Computed values

r²SCAN run on orthorhombic Ag4Cl3F (space group Pmmn) finished: energy separation between the two highest valence bands = 0.00 eV
r²SCAN run on Pd4Cu3Ag (space group P4/mmm) finished: Pd 4d projected DOS at the Fermi level (states/eV per Pd atom) = 0.39, Cu 3d projected DOS at the Fermi level (states/eV per Cu atom) = 0.31, Ag 4d projected DOS at the Fermi level (states/eV per Ag atom) = 0.11
r²SCAN run on tetragonal ordered AlP0.2Sb0.8 (space group I-4), pressurized to 4.5 GPa (remark: doubtful) finished: m_e* = 0.32 m_0
r²SCAN run on monoclinic Cu2F5 (copper fluoride) (space group C2/c), at a temperature of 300 K finished: median speed of heat-carrying phonons along the lowest-κ direction = 1.7 km s⁻¹, κ-weighted median phonon lifetime for transport along the least conductive direction = 8.3 ps
PBEsol run on tetragonal Ti2Pt2Ag2InAl (space group P-4m2) finished: formation energy from the elements = -0.52 eV/atom
r²SCAN run on tetragonal Sc2InGa2 intermetallic (space group P4/mbm) finished: average volume per atom = 19.8 Å^3/atom
r²SCAN run on Hf5AlSn2 (space group I4/mcm) finished: 5p-projected electron count per Sn site in the occupied bands = 3.0, centre of gravity of the occupied Sn 5p states with respect to the Fermi energy = -2.88 eV
r²SCAN run on BiInAl2S6 (space group C2/c) finished: elastic stiffness constant C44 = 33.8 GPa, elastic stiffness constant C55 = 31.4 GPa, elastic stiffness constant C66 = 22.3 GPa, elastic stiffness constant C15 = 1.4 GPa, elastic stiffness constant C25 = 2.4 GPa, elastic stiffness constant C35 = -7.3 GPa
r2SCAN+rVV10 run on monoclinic C4H8Cd3N6O10S2 (space group P21/c) finished: hole effective mass along the b axis = 11 m_0, hole eff. mass (c direction) = 11 m_0, hole effective mass perpendicular to the bc plane = 44 m_0
r2SCAN+U+rVV10 run on trigonal KAlVBr6 (potassium aluminum vanadium bromide) (space group P-31c) finished: m_e* = 0.75 m_0
r2SCAN+rVV10 shifted to the HSE06 gap run on orthorhombic Bi2CuSbSe5 (space group Cmc21) finished: refractive index along the a axis at 589 nm = 5.12, index of refraction along b at a wavelength of 589 nm = 5.06, n (E ∥ c, λ = 589 nm) = 4.58
r2SCAN+rVV10 run on Ba2MgSe3 (space group Pnma), at 300 K finished: median speed of heat-carrying phonons along the lowest-κ direction = 1.5 km s⁻¹, κ-weighted median phonon lifetime for transport along the least conductive direction = 15 ps
r²SCAN run on monoclinic CaLaPtGe2 (calcium lanthanum platinum germanide) (space group C2/m), V_Pt^0 defect, Pt-rich finished: formation energy before relaxation = 2.38 eV, change in total magnetic moment = 0.0 μB
r2SCAN+U run on WOF3 (space group P212121), at 600 K finished: κ_ph ∥ a = 1.0 W/(m·K), κ_L along b = 1.8 W/(m·K), phonon thermal conductivity parallel to c = 1.4 W/(m·K)
vdW-DF-cx run on monoclinic CuAsO4 (space group C2/m) (remark: doubtful: it relaxed to a cell whose proportions differ from the given one's by over 8%) finished: hole eff. mass (directional harmonic avg.) = 6.628 m_0
r2SCAN+rVV10 run on 1L-WS2/1L-PdSe2 finished: interlayer binding energy = 15.64 meV/Å², interlayer separation = 3.328 angstrom, interface dipole (ID) = 0.028 eV
r²SCAN run on BaAuCu (space group P-6m2), Ni substituting for Au, 1 in 8 (remark: doubtful) finished: density of states within about 0.4 eV of the Fermi energy = 0.394 states/eV per atom
r2SCAN+rVV10 run on triclinic C7H9N2NaO6 (space group P-1) finished: elastic stiffness constant C44 = 17.4 GPa, elastic stiffness constant C55 = 5.8 GPa, elastic stiffness constant C66 = 7.1 GPa, elastic stiffness constant C14 = 3.7 GPa, elastic stiffness constant C15 = 1.5 GPa, elastic stiffness constant C16 = 0.0 GPa
r2SCAN+U run on tetragonal FrBa2Cr2F11 (francium barium chromium fluoride) (space group I4/mmm) finished: electron effective mass in the ab plane = 9.0 m_0, electron mass parallel to the c-axis = 2.9 m_0
OFR2 run on cubic Ge3P4 (space group P-43m) finished: average volume per atom = 20.1 Å^3/atom
HSE06 run on monoclinic Zn3Fe2SiS8 (space group P21) finished: theoretical minimum vertical gap between the valence and conduction bands = 2.44 eV
r²SCAN run on tetragonal AgCd2BS4 (space group I-42m), (102) surface plane finished: surface energy = 0.38 J/m^2
r2SCAN+rVV10 run on R-3m SrZrN2(10-14) on Fm-3m CaO(100) finished: work of separation = 1.71 J/m^2, closest atomic contact across the interface = 2.41 angstrom
r²SCAN run on rhombohedral Al2Hf5N3 (aluminum hafnium nitride) (space group R-3m) finished: elastic stiffness constant C11 = 358 GPa, elastic stiffness constant C12 = 87.8 GPa, elastic stiffness constant C13 = 108 GPa, elastic stiffness constant C33 = 308 GPa, elastic stiffness constant C44 = 142 GPa, elastic stiffness constant C14 = -5.0 GPa
r²SCAN run on hexagonal V2FePt6 intermetallic (space group P-62m) finished: density of states at the Fermi level = 0.63 per eV per atom
HSE06 run on zinc-blende MgSe (space group F-43m), As on Se's site (remark: further charges may be stable) finished: transition level ε(3+/+) measured from the VBM = 0.28 eV, transition level ε(3+/+) measured down from the CBM = 3.39 eV, transition level ε(+/0) measured from the VBM = 0.94 eV, transition level ε(+/0) measured down from the CBM = 2.72 eV, transition level ε(0/−) measured from the VBM = 1.70 eV, transition level ε(0/−) measured down from the CBM = 1.97 eV
r2SCAN+rVV10 run on monoclinic CsK2CeI8 (cesium potassium cerium iodide) (space group P2/m) finished: abs(m_spin) on Ce (SOC) = 0.33 μB, net spin moment with SOC = 0.24 μB per formula unit
r2SCAN+rVV10 run on orthorhombic BaSrMgSb2 (barium strontium magnesium antimonide) (space group Cmc21) finished: average volume per atom = 35.4 Å^3/atom
r2SCAN+rVV10 run on Pd3Pb2Te2 (space group Pmmn) finished: mass density = 9.93 g/cm^3, energy relative to the most stable decomposition products = 7 meV per atom, energy of cohesion = 3.91 eV/atom, total DOS at the Fermi energy = 0.23 per eV per atom [experiment: density = 9.9 g/cm³ (pašavaite, directly measured, synthetic)]
r²SCAN run on rhombohedral Co4ZnSi3 (cobalt zinc silicide) (space group R3), (10-11) surface plane, CoZn-terminated, with Si beneath finished: work function φ = 4.28 eV
r2SCAN shifted to the HSE06 gap run on rhombohedral Y6PoO12 (space group R-3) finished: long-wavelength refractive index = 2.00, electronic contribution to the dielectric constant = 3.98, 589 nm refractive index = 2.06, birefringence Δn at long wavelengths = 0.033, double refraction for 589 nm light = 0.026, Abbe number V_d = 18
PBEsol run on orthorhombic LaZn2 intermetallic (space group Imma), under biaxial strain of +0.75% in the (010) plane finished: density of states within about 0.2 eV of the Fermi energy = 0.815 states/eV per atom, E(ε) − E(0) = 0.205 meV per atom, mean biaxial stress (tension positive) = 0.620 GPa